{"compound": "CoIn₂LaTe", "space_group": "P4/mmm", "method": "r2SCAN+rVV10", "density of states at the Fermi level [per eV per atom]": 0.19}
{"compound": "Al₂Ca₅In (110) surface", "space_group": "I4/mcm", "system": "terminated by a half-occupied layer of Ca, with Ca₂In₂ beneath", "method": "r²SCAN", "electron work function [eV]": 3.04}
{"compound": "AuNiSe₄", "space_group": "P2/m", "method": "r²SCAN", "magnetic moment [μB per atom]": 0.17}
{"compound": "CH₆BF₄N₃", "space_group": "R3m", "system": "at a pressure of 4 GPa", "method": "HSE06+BSE", "binding energy E_bind of the lowest momentum-direct exciton [eV]": 1.801, "EX (lowest bright state) [eV]": 5.621, "refractive index at 589 nm including excitonic effects": 1.605}